Calculated properties

amorphous Ge20Se42Te38 by r2SCAN+rVV10 (remark: a learned potential made the glass; this method failed its lab check; its conductivities tend to be low) => 100 K thermal conductivity by the Allen-Feldman (AF) method 0.118 W/(m·K), 150 K thermal conductivity by the Allen-Feldman (AF) method 0.123 W/(m·K), 200 K thermal conductivity by the Allen-Feldman (AF) method 0.125 W/(m·K), 250 K thermal conductivity by the Allen-Feldman (AF) method 0.126 W/(m·K), 400 K thermal conductivity by the Allen-Feldman (AF) method 0.127 W/(m·K), 500 K thermal conductivity by the Allen-Feldman (AF) method 0.127 W/(m·K)
olivine-type Ca₂SnS₄, temperature: 300, mass of: Ca, mass: 24.3 by Boltzmann equation in r2SCAN, with Ca's mass set to 24.3 => share of κ_lat due to interband phonon tunnelling at 300 K (r2SCAN, Boltzmann equation, mass substitution on one element) 5.61 %, r2SCAN BTE 4ph share of heat-carrying phonon scattering at T = 300 K with mass substitution on one element 7.4 %, mean free path Λ_50 at which the normalized cumulative κ_lat reaches 0.5 (r²SCAN BTE, one element's mass modified, T = 300 K) 77.8 nm, a-axis lattice thermal conductivity κ_lat at 300 K with mass substitution on one element (r2SCAN, phonon BTE) 3.06 W/(m·K), κ_l,b (300 K, BTE, r2SCAN, mass substitution on one element) 4.12 W/(m·K), lattice thermal conductivity along the c axis at 300 K (BTE, r2SCAN, one element's mass modified) 4.76 W/(m·K)